First-principles data

Q: What does MS0 give for cubic carbon (Fd-3m)?
A: The unit-cell volume is 44.98 Å³ and the number of atoms in the cell is 8.

Q: What does DFT-HSE06 give for V3Nb (P4/mmm)?
A: The unit cell volume is 57.19 Å³ and the number of formula units Z is 1.

Q: What does SevenNet-l3i5 (machine-learned potential) give for Al4P3As (R3m)?
A: The cell volume V (hexagonal axes, 24 atoms) is 513.6 Å³.

Task: estimate the vdW-DF3-opt2 result for orthorhombic Pb4V2O21Se6 (Fdd2).
Answer: unit cell volume (Z = 8) 3944 Å³

Q: What does DFT-PBEsol give for trigonal Cu4NaS4 (P-3m1)?
A: The unit-cell volume (Z = 1) is 147.2 Å³.

Task: estimate the r2SCAN+rVV10 result for monoclinic zirconium oxynitrate (P2_1/c).
Answer: unit-cell volume 246.0 Å³ and number of atoms in the cell 20

Q: What does r2SCAN+SOC give for trigonal Zn2Ag2Ca3P4 (P-3m1)?
A: The unit-cell volume (11 atoms) is 222.6 Å³.

Q: What does PBE+D3(BJ) give for rhombohedral BiAsSeTe2 (R3m)?
A: The volume of the unit cell (hexagonal axes, Z = 3) is 425.7 Å³.

Task: estimate the PET-MAD-S 1.6 (machine-learned potential) result for tetragonal MoCa2O4 (I4/mmm).
Answer: volume of the unit cell 181.1 Å³, number of atoms in the cell 14 and volume per atom 12.94 Å³

Task: estimate the DFT-r2SCAN result for monoclinic Fe3HfSi2 (C2/m).
Answer: cell volume (Z = 6) 485.6 Å³

Q: What does r2SCANh give for cesium silver bismuth chloride double perovskite?
A: The unit cell volume is 1264 Å³, the number of formula units Z is 4 and the volume per atom is 31.60 Å³.

Q: What does DFT (LDA) give for Au5Pb2O6 (P-31m)?
A: The unit cell volume is 194.4 Å³ and the number of atoms in the cell is 13.

Task: estimate the r2SCAN+U result for triclinic Fe5Mn5Mg7Ge6O32 (P-1).
Answer: unit cell volume (55 atoms) 586.9 Å³

Task: estimate the PET-MAD-S 1.6 (machine-learned potential) result for CsNaLiF3 (I4mm).
Answer: cell volume V 183.4 Å³ and number of formula units Z 2

Task: estimate the DFT-HSE06 result for calcium ferrite-type CaAl2O4.
Answer: unit-cell volume 262.6 Å³, number of atoms in the cell 28 and volume per atom 9.380 Å³

Task: estimate the r2SCAN+U result for Mg14CrVO16 (P4/mmm).
Answer: volume of the conventional unit cell (32 atoms) 302.4 Å³

Task: estimate the PET-MAD-S 1.6 (machine-learned potential) result for tetragonal ZnHg6S7 (I-4m2).
Answer: unit cell volume (28 atoms) 702.2 Å³

Q: What does DFT (LDA) give for CdNbF6 (Fm-3m)?
A: The volume of the conventional unit cell is 558.4 Å³ and the number of formula units Z is 4.

Task: estimate the WC result for cubic Pt7Ge (Fm-3m).
Answer: volume of the conventional unit cell 484.5 Å³ and number of formula units Z 4

Q: What does DFT-HSE06 give for Mn3PaO6 (P1)?
A: The cell volume is 123.6 Å³ and the number of formula units Z is 1.

Task: estimate the r2SCAN+rVV10 result for orthorhombic InAsSe3 (Pnma).
Answer: volume of the conventional unit cell 536.6 Å³ and number of formula units Z 4

Task: estimate the r2SCAN+U result for monoclinic VCoO4 (C2/m).
Answer: unit cell volume (24 atoms) 254.6 Å³

Q: What does DFT-PBEsol give for tetragonal GaSn8N4 (I4/m)?
A: The unit cell volume is 518.5 Å³ and the number of formula units Z is 2.

Task: estimate the DFT-PBEsol result for PtCu6 (P-1).
Answer: cell volume V 83.71 Å³ and number of formula units Z 1